Computed values

| Crystal | Space group | System | Functional | Result | lab value |
|---|---|---|---|---|---|
| antifluorite magnesium germanide | Fm-3m | electrons | HSE06 + spin-orbit coupling | highest power factor over relaxation time (with a coefficient of at least 100 microvolt per K, 300 K) 6.8 ×10¹⁰ W/(m K² s); highest power factor over relaxation time (with a coefficient of at least 100 microvolt per K, 600 K) 24 ×10¹⁰ W/(m K² s); highest power factor over relaxation time (with a coefficient of at least 100 microvolt per K, 900 K) 65 ×10¹⁰ W/(m K² s) | - |
| Na2BeSiO4 | P21/c | interstitial H | HSE | transition level above valence band (+1/-1) 4.72 eV; transition level below conduction band (+1/-1) 1.80 eV | - |
| InGa3N2As2 | Pm | neutral As vacancy (next to 4 Ga), 32-atom cell, from the pure elements | r²SCAN | formation energy 1.23 eV | - |
| film of tetragonal SnO2(100) on SiO2(001) (I-42d) | - | - | r2SCAN+rVV10 with HSE06 band edges | valence offset (film less substrate) 0.568 eV; conduction offset (film less substrate) -4.41 eV | - |
| hexagonal Al2MnSc6 | P-62m | - | r²SCAN | field gradient Vzz (Mn) 4.02 ×10²¹ V/m²; field gradient's asymmetry (Mn) 0.00; quadrupole coupling size (Mn) 32.1 MHz; highest NQR line (Mn) 9.63 MHz; field gradient Vzz (Al) 3.62 ×10²¹ V/m²; field gradient's asymmetry (Al) 0.00 | - |
| silver iodide-IV | - | - | r2SCAN+rVV10 | bulk modulus 18 GPa | AgI (wurtzite, P63mc): bulk modulus 23.84 GPa (298 K, adiabatic, Hill average of measured single-crystal constants, ultrasonic pulse) |
| orthorhombic dichromium pentoxide | Pmmn | 600 K | r2SCAN+U+rVV10 | cubic forces at classical thermal displacements percent of harmonic 22; four phonon percent of heat carrying phonons scattering 27; tunnelling percent of conductivity 14 | - |
| tetragonal Li2O7Ta2Y | I4/mmm | - | r²SCAN | density 6.79 g/cm³; energy above competing phases 154 meV/atom; cohesive energy 6.55 eV/atom; states at Fermi level 0.09 per eV per atom | - |